Calculated properties

HgAl<sub>2</sub>O(BO<sub>3</sub>)<sub>2</sub> (R32, No. 155), (10-14) face
functional: DFT (r2SCAN)
E<sub>surf</sub>: 0.64 J/m^2

NaLiSnAs<sub>2</sub> (C2/m, No. 12)
functional: r2SCAN+rVV10 shifted to the HSE06 gap
principal index of refraction at λ = 589 nm with vibration direction 3° from c: 3.24
refractive index (589 nm, nearly ⊥ bc plane): 3.69
index of refraction along b at a wavelength of 589 nm: 3.80

ordered Hg<sub>0.5</sub>Zn<sub>0.5</sub>S (Pna2<sub>1</sub>, No. 33), +1% biaxial strain in the (001) plane
functional: DFT (r2SCAN)
softest optical mode frequency at q = 0 (negative if unstable): 29.57 cm-1

In<sub>5</sub>Se (C2/m, No. 12)
functional: r2SCAN+rVV10
modulus of rigidity: 14 GPa
Young's modulus (Y): 37 GPa